DFT results

## crystalline Ta3WN4 deposited on a-HfO2
r2SCAN results
remark: a learned potential made the glass; this method failed its lab check
effective metal work function: 4.441 eV

## Hf3Ru on amorphous SiO2
r2SCAN results
remark: a learned potential made the glass
effective metal work function: 3.81 eV
separated-electrode WF: 3.41 eV
unrelaxed interfacial separation energy per unit area: 2.83 J m⁻²